DFT results

formula & space group & theory & E_form [eV per atom] \\
\hline
cubic Y3Bi5O12 & #217 & r²SCAN & -2.28 \\
tetragonal Cs3Cd2F7 & #139 & r²SCAN+rVV10 & -2.81 \\